Simulation summary

According to DFT (r2SCAN), the vanadium phosphide V2P (Pnma, no. 62) has a bulk resistivity times mean free path along the axis where the product is largest of 15.1 ×10⁻¹⁶ Ω m².

At the DFT-PBEsol level, the lithium zinc gallium sulfide LiZn2GaS4 (I-42m, no. 121) shows a lowest ω_opt(Γ) (< 0 if imaginary) of 98.38 1/cm, an average ε_∞ of 5.572, a long-wavelength refractive index n_∞ averaged over polarisation directions of 2.360 and a refractive index difference n_e − n_o of 0.029.